{"compound": "Ba3 Fe2 O9 Rh1", "space_group": "P-3m1", "method": "HSE06 hybrid DFT", "optical permittivity ε_opt": 7.59, "optical refractive index": 2.75, "birefringence": 0.094, "reflectance in the transparent region below the gap": 0.218, "electronic polarizability [Å³ per formula unit]": 32.1}
{"compound": "Br3 I4 Se1 Ta3", "space_group": "P3m1", "method": "r2SCAN+rVV10 shifted to the HSE06 gap", "real part of the refractive index at 589 nm with the electric field perpendicular to c": 2.76, "refractive index at 589 nm for light polarized along c": 2.92}
{"compound": "Ge2 Mg1 Ni1 O6", "space_group": "C2/c", "method": "r2SCAN+U", "bulk/shear modulus ratio": 1.95, "compressional wave velocity [km s⁻¹]": 6.85, "sound velocity vT (shear mode) [km s⁻¹]": 3.78, "mean acoustic wave velocity [km s⁻¹]": 4.21, "TD [K]": 567, "glass limit of κ_lat [W/(m·K)]": 1.6}
{"compound": "In1 Nb1 Ta4", "space_group": "C2/m", "method": "r2SCAN meta-GGA", "Ta-5d N(EF) per eV per Ta atom": 0.75, "Nb-4d N(EF) per eV per Nb atom": 0.53, "In-5s N(EF) per eV per In atom": 0.025, "In-5p N(EF) per eV per In atom": 0.19}
{"compound": "Se5 Si2 Sr2", "space_group": "P2_1/c", "system": "V_Si, Wyckoff 4e, fractional coordinates (0.49, 0.02, 0.69), defect formation energy minimized over allowed chemical potentials", "method": "r2SCAN+rVV10 with HSE06 band edges", "remark": "further charges may be stable", "formation energy E_f of the defect with charge -4 for a Fermi level at the top of the valence band [eV]": 9.91}
{"compound": "TlAlGeS3", "space_group": "P21/m", "system": "Mn on Ge's site, in the growth that favours it most", "method": "r2SCAN with HSE06 band edges", "remark": "further charges may be stable", "formation energy E_f of the defect with charge -2 for a Fermi level at the top of the valence band [eV]": 1.99, "formation energy E_f of the defect with charge -3 for a Fermi level at the top of the valence band [eV]": 3.21}
{"compound": "NiAl(110) on Re-ended ReB2(0001) (rhenium diboride structure)", "method": "r2SCAN+rVV10", "interfacial work of separation [J/m²]": 4.35, "min(W_sep, 2γ_metal) [J/m²]": 4.00, "contact angle (CA) [°]": 0, "equilibrium interfacial distance d0 [angstrom]": 2.18}
{"compound": "gillespite II (BaFeSi4O10)", "method": "r2SCAN+U", "B0 [GPa]": 57, "experiment": "BaFeSi4O10 (gillespite I (tetragonal), P4/ncc): bulk modulus 62 GPa (single crystal, isothermal, static compression)"}
{"compound": "Cr1 O6 Sc3", "space_group": "R-3", "method": "rev-vdW-DF2", "formation energy [eV per atom]": -3.35}
{"compound": "Be1 Ir1 S2 Sb1", "space_group": "Pca2_1", "method": "r2SCAN+rVV10", "magnetic moment per atom [μB per atom]": 0.00}
{"compound": "Cu4 P2 Sc1", "space_group": "R-3m", "system": "(11-20) slab, t_film = 9.8 Å", "method": "MGGAC", "density of states within about 0.2 eV of the Fermi energy [states/eV per atom]": 0.269}
{"compound": "CaYSn2", "space_group": "P4/mmm", "method": "r2SCAN meta-GGA", "formation energy [eV per atom]": -0.68}
{"compound": "Rb3 S4 W1", "space_group": "I-43m", "method": "PET-MAD-S 1.6 (machine-learned potential)", "formation energy [eV per atom]": -1.17}
{"compound": "Al2 S6 Ta1 Zn1", "space_group": "P3m1", "method": "r2SCAN+rVV10", "formation energy [eV per atom]": -1.06}
{"compound": "Al1 N3 Y2", "space_group": "Immm", "system": "+2.4% biaxial strain parallel to (010), zero out-of-plane strain", "method": "r2SCAN+D3(BJ)-ATM", "lowest Γ-point phonon frequency excluding acoustic modes (imaginary reported as negative) [cm-1]": -291.3, "average ε∞": 7.681, "long-wavelength refractive index n∞ averaged over polarisation directions": 2.771}
{"compound": "Ca1 Hg1 I4", "space_group": "P2/m", "method": "r2SCAN+rVV10 shifted to the HSE06 gap", "computed absorption onset relative to the band gap [eV]": 0.30, "direct optical absorption onset E_onset at 10 μm⁻¹ [eV]": 2.85, "direct contribution to the absorption coefficient at 589 nm [per μm]": 0.00, "ideal PCE at 0.5 μm absorber thickness (direct transitions only) [%]": 12.2}
{"compound": "Ba2 N4 Ti1 Zr1", "space_group": "P4mm", "system": "calculated at 300 K", "method": "r2SCAN meta-GGA", "force from third-order IFCs as % of that from second-order IFCs at classical thermal displacements": 14, "percentage contribution of four-phonon processes to the scattering of heat-carrying phonons": 7, "percentage contribution of tunneling to thermal conductivity": 3}
{"compound": "Au5 Cd1 Si1", "space_group": "P4/mmm", "method": "r2SCAN meta-GGA", "phonon-limited resistivity at 300 K along the most conductive direction (r2SCAN) [uOhm cm]": 11.05, "ratio of the largest to the smallest principal resistivity calculated with r2SCAN": 1.01, "phonon-limited resistivity at 77 K from the Ziman formula (r2SCAN) [uOhm cm]": 2.41, "r2SCAN phonon-limited TCR at 300 K [% per K]": 0.345, "Drude relaxation time at 300 K (r2SCAN) [fs]": 8.0, "ħω_p (r²SCAN) [eV]": 7.44}
{"compound": "Ti6C2O", "space_group": "P42/mnm", "method": "r2SCAN meta-GGA", "formation energy [eV per atom]": -1.18}
{"compound": "Ru4ZnGa5", "space_group": "P4/mmm", "method": "DFT (PBEsol)", "volume [Å^3/atom]": 13.6}
{"compound": "Ag1 Au1 Zr2", "space_group": "Pmmm", "system": "in the Zr2AuZn lattice", "method": "r2SCAN meta-GGA", "density of states within about 0.2 eV of the Fermi energy [states/eV per atom]": 0.898, "mean carrier speed at the Fermi energy [10⁵ m/s]": 4.900, "ħω_p (directional average) [eV]": 6.417, "orientation-averaged ρλ product [10⁻¹⁶ Ω m²]": 7.515}
{"compound": "Rb2Ti4O9", "space_group": "C2/m", "method": "r2SCAN meta-GGA", "effective mass of electrons along the crystallographic b axis [m_0]": 0.97}
{"compound": "Bi1 Mn2 Rh2 Sb1", "space_group": "P-4m2", "method": "HSE06 hybrid DFT", "density of states within about 0.4 eV of the Fermi energy [states/eV per atom]": 0.514, "spin polarization near the Fermi level [%]": -3.13, "maximum atom-resolved spin moment [Bohr magnetons]": 4.410, "formation energy referenced to the F-43m phases of MnRhSb and MnRhBi [meV per atom]": 1.686}
{"compound": "Bi2 In2 Sn1", "space_group": "C2/m", "method": "r2SCAN+rVV10", "plasma energy along the a direction [eV]": 8.08, "plasma frequency for light polarized along b [eV]": 8.08, "c-axis plasma frequency [eV]": 7.75, "ωp (maximum over directions) [eV]": 8.08}
{"compound": "Bi2MnPtO8", "space_group": "Cmmm", "method": "r2SCAN meta-GGA", "formation energy [eV per atom]": -1.09}
{"compound": "Ba2SnSb2", "space_group": "Cmc21", "method": "r2SCAN+rVV10", "centroid of the phonon DOS [cm-1]": 89, "Debye temperature θD from the average phonon frequency [K]": 170, "largest gap in the vibrational density of states (VDOS) [cm-1]": 11, "zero-point energy [meV per atom]": 16.5, "cv at 298 K [J g⁻¹ K⁻¹]": 0.192}
{"compound": "HfZrTiPd4As4", "space_group": "Pm", "method": "r2SCAN meta-GGA", "mean Bader basin volume V_Bader of Hf [Å³]": 13.7, "mean Bader basin volume V_Bader of Zr [Å³]": 13.9, "mean Bader basin volume V_Bader of Ti [Å³]": 10.8, "mean Bader basin volume V_Bader of Pd [Å³]": 18.2, "mean Bader basin volume V_Bader of As [Å³]": 20.8}
{"compound": "Bi1 Rb1 S4 Si1", "space_group": "P2_1/c", "system": "holes in the valence band", "method": "r2SCAN + spin-orbit coupling", "max. power factor/τ (T = 300 K) [×10¹⁰ W/(m K² s)]": 11, "max. power factor/τ (T = 600 K) [×10¹⁰ W/(m K² s)]": 17, "max. power factor/τ (T = 900 K) [×10¹⁰ W/(m K² s)]": 22}
{"compound": "Au4 Cu1 Ta1", "space_group": "P4/mmm", "method": "r2SCAN meta-GGA", "imaginary part of the interband dielectric function at 3 eV": 11, "imaginary part of the interband dielectric function at 5 eV": 6.2}
{"compound": "Br1 Cl6 Ir1", "space_group": "C2/c", "method": "r2SCAN+rVV10", "Vzz at the Br nucleus [×10²¹ V/m²]": 124, "ηQ(Br)": 0.06, "unsigned quadrupole coupling constant (QCC) of Br [MHz]": 928, "highest pure quadrupole resonance frequency of bromine [MHz]": 464}
{"compound": "Pr2Zn3Ge6", "space_group": "Cmcm", "method": "r2SCAN meta-GGA", "DOS at the Fermi level [per eV per atom]": 0.20}
{"compound": "N2 Si1 Zn1", "space_group": "R-3m", "system": "ε_[0001] = +1%, uniaxial", "method": "r2SCAN meta-GGA", "unit-cell parameter a [angstrom]": 2.817, "lattice constant c [angstrom]": 15.06, "ρ_calc [g/cc]": 5.846, "nearest-neighbor distance averaged over all atoms [angstrom]": 1.990, "d_min(Zn–first shell) [angstrom]": 2.211, "longest Zn–neighbour distance in the first coordination sphere [angstrom]": 2.211}